Computed values

Task: estimate the HISS result for Cu2Au6In (Immm).
Answer: unit-cell volume (Z = 2) 301.7 Å³ and volume per atom 16.76 Å³

Q: What does PBEsol give for Ti3CN2 (#164)?
A: The unit-cell volume (Z = 1) is 56.95 Å³ and the volume per atom is 9.492 Å³.

Task: estimate the r²SCAN+rVV10 result for CaPdCl6 (#148).
Answer: unit-cell volume (hexagonal axes) 568.3 Å³ and number of formula units Z 3

Task: estimate the B3LYP result for chalcopyrite MgSiP2.
Answer: unit-cell volume (Z = 4) 341.3 Å³ and volume per atom 21.33 Å³

Q: What does PBE give for Ni4N (#215) (remark: doubtful)?
A: The unit-cell volume is 53.80 Å³, the number of atoms in the cell is 5 and the volume per atom is 10.76 Å³.

Q: What does r2SCAN give for TiNiZn2 (#225)?
A: The unit-cell volume (Z = 4) is 209.8 Å³ and the volume per atom is 13.11 Å³.

Q: What does r2SCAN give for TiRhPdGa (#119)?
A: The unit-cell volume is 115.0 Å³ and the number of formula units Z is 2.

Task: estimate the PBE result for KBiS2 (R-3m).
Answer: unit-cell volume (hexagonal axes, Z = 3) 334.5 Å³ and volume per atom 27.87 Å³

Task: estimate the PBEsol result for La2Ti4CoIr3 (#38).
Answer: unit-cell volume (20 atoms) 378.4 Å³

Q: What does optB86b-vdW give for HfPdGe (P63mc)?
A: The unit-cell volume is 104.5 Å³ and the number of formula units Z is 2.

Task: estimate the r2SCAN result for AlSi2C2N (#160).
Answer: unit-cell volume (hexagonal axes) 186.5 Å³ and number of formula units Z 3

Task: estimate the MACE-MPA-0 (machine-learned potential) result for W8Al3C (P422).
Answer: unit-cell volume (12 atoms) 173.2 Å³